DFT results

formula & symmetry & method & remark & result \\
\hline
InGa2Al3P6 & Pmm2, no. 25 & PET-OMAD-S (machine-learned potential) & - & unit cell volume (12 atoms) 253.2 Å³ \\
KMoO3(OH) & P2_1/c, no. 14 & DFT (r2SCAN) & - & unit cell volume 436.2 Å³; number of atoms in the cell 28; volume per atom 15.58 Å³ \\
MnB & Cmcm, no. 63 & r²SCAN+rVV10 & - & unit cell volume (Z = 4) 66.34 Å³ \\
stannite Cu2ZnSiTe4 & I-42m & DFT (PBEsol) & - & unit cell volume (Z = 2) 416.7 Å³ \\
Ta4Au & Fmmm & EAM (force field) & doubtful: it relaxed to a cell whose proportions differ from the given one's by over 8% & unit cell volume (Z = 4) 363.8 Å³ \\
RuSb & Pnma, no. 62 & DFT (PBEsol) & - & unit cell volume (Z = 4) 145.0 Å³ \\
HfTaCN & Pmn21 & DFT (PBEsol) & - & unit cell volume (8 atoms) 92.26 Å³ \\
CaMgGa3 & I-4m2, no. 119 & DFT (r2SCAN) & - & unit cell volume 206.3 Å³; number of formula units Z 2; volume per atom 20.63 Å³ \\
TiPtSe4 & P2/m & PBE+D3(BJ) & - & unit cell volume 124.4 Å³; number of atoms in the cell 6 \\
6H-Ba4Ta2O9 & P6_3/m, no. 176 & DFT (r2SCAN) & - & unit cell volume (30 atoms) 531.6 Å³ \\
InAlPSb & R3m, no. 160 & DFT (PBE) & - & unit cell volume (hexagonal axes) 336.1 Å³; number of formula units Z 3; volume per atom 28.01 Å³ \\
YRh4Si6 & I-42m, no. 121 & MS0 & - & unit cell volume (22 atoms) 352.8 Å³; volume per atom 16.04 Å³ \\